When C2CdO6Rb2 (R-3m) is calculated with r²SCAN, the conventional cell volume (hexagonal axes, Z = 3) is 471.6 Å³.

When orthorhombic barium hydride is calculated with r²SCAN, the conventional cell volume (Z = 4) is 224.8 Å³.

We ran r²SCAN on Co4As3P9 (R3) and found that its conventional cell volume (hexagonal axes) is 717.6 Å³ and its number of formula units Z is 3.

We ran HSE06 on Ag2AsS3 (Imm2) (remark: doubtful: it relaxed to a cell whose proportions differ from the given one's by over 8%) and found that its conventional cell volume (12 atoms) is 276.8 Å³ and its volume per atom is 23.07 Å³.

We ran r2SCAN+rVV10 on RbSH·H2O (Cmc21) and found that its conventional cell volume is 383.0 Å³, its number of atoms in the cell is 24 and its volume per atom is 15.96 Å³.

When Rb2LiCuS2 (P-4m2) is calculated with r²SCAN, the conventional cell volume (Z = 1) is 135.7 Å³ and the volume per atom is 22.62 Å³.

We ran r2SCAN+D4 on CuLuSe2 (Pnma) and found that its conventional cell volume (16 atoms) is 353.9 Å³.

We ran r2SCAN+U+rVV10 on Cl2Co3O10Si4 (C2/m) and found that its conventional cell volume is 460.2 Å³, its number of formula units Z is 2 and its volume per atom is 12.11 Å³.

We ran PBEsol on CPb4Si7 (P3m1) and found that its conventional cell volume (12 atoms) is 292.0 Å³.

We ran PBEsol+U on MoO6Se (P4/mmm) and found that its conventional cell volume (Z = 1) is 102.8 Å³.

When CuNi3Zn4 (I4/mmm) is calculated with PBEsol, the conventional cell volume is 187.3 Å³ and the number of atoms in the cell is 16.

When I4K2Pt (P4/mmm) is calculated with MACE-MPA-0+D3(BJ) (machine-learned potential), the conventional cell volume is 290.6 Å³ and the number of formula units Z is 1.